Simulation summary

[PET-OMat-S (machine-learned potential)] PbGe3SSe3 in Cm: volume of the unit cell = 402.1 Å³, number of atoms in the cell = 16, volume per atom = 25.13 Å³
[r2SCAN] CuGa2Ru in Fm-3m: volume of the unit cell = 213.8 Å³, number of formula units Z = 4
[r²SCAN+U] LaCoO3 in R-3c: volume of the unit cell (hexagonal axes) = 334.8 Å³, number of atoms in the cell = 30
[PET-OMat-S (machine-learned potential)] L12 Rh3Ta: volume of the unit cell (4 atoms) = 58.99 Å³
[PBE+D3(BJ)] Bi2MnTe4 in R-3m: volume of the unit cell (hexagonal axes) = 639.9 Å³, number of formula units Z = 3
[PET-OMat-S (machine-learned potential)] O2Sn in P6_222: volume of the unit cell = 208.3 Å³, number of formula units Z = 3
[EAM (force field)] AuPd2 in C2/c: volume of the unit cell = 186.3 Å³, number of atoms in the cell = 12
[r²SCAN+rVV10] ClCsO3U in P2_1/m: volume of the unit cell (12 atoms) = 267.4 Å³
[r2SCAN] LuPSeZn in P3m1: volume of the unit cell = 87.20 Å³, number of atoms in the cell = 4
[r2SCAN] AgGa2Zn8 in C2/m: volume of the unit cell = 337.0 Å³, number of formula units Z = 2
[r2SCAN] MoRu3 in P6_3/mmc: volume of the unit cell = 111.7 Å³, number of formula units Z = 2
[HSE06] LuScNi2Ga4 in Amm2: volume of the unit cell (Z = 2) = 255.5 Å³, volume per atom = 15.97 Å³
[r2SCAN] AgCaI3 in C2/c: volume of the unit cell = 1584 Å³, number of formula units Z = 8
[r2SCAN] Ir3Au in I4/mmm: volume of the unit cell = 119.9 Å³, number of atoms in the cell = 8
[PBEsol] KTbTe4 in P4/nbm: volume of the unit cell = 396.1 Å³, number of formula units Z = 2
[PET-OMat-S (machine-learned potential)] ScVIr6 in P4/mmm: volume of the unit cell = 117.8 Å³, number of formula units Z = 1